DFT results

compound	symmetry	theory	plasma energy [eV]	Fermi velocity v_F (rms) [×10⁵ m/s]	ρλ [×10⁻¹⁶ Ω m²]	ω_p,min [eV]	maximum plasma energy ħω_p [eV]	ρλ product along the best axis [×10⁻¹⁶ Ω m²]
Ni2ZrGa	P63/mmc	DFT-r2SCAN	4.43	4.12	11.0	3.74	4.74	9.78
Na₃HgF₆	R3	DFT-r2SCAN	0.49	0.36	79.8	0.39	0.64	48.8
SrAgAl	Pnma	DFT-r2SCAN	3.04	4.94	28.5	2.72	3.19	24.0
RuB	P6₃/mmc	DFT-r2SCAN	5.71	7.32	11.1	2.90	6.69	8.09
MgRh₄CuGa₂	P4/mmm	DFT-r2SCAN	5.12	5.22	10.6	4.66	5.33	9.78
ZrV4Mo5	P4/mmm	DFT-r2SCAN	5.98	4.90	7.45	4.21	6.68	5.99
TaNb₃Mn₄	P4/mmm	DFT-r2SCAN	4.83	6.79	14.7	4.52	4.98	13.9
CaAu₄Ga₂	I4/mmm	DFT-r2SCAN	5.72	8.66	13.8	5.15	5.99	12.4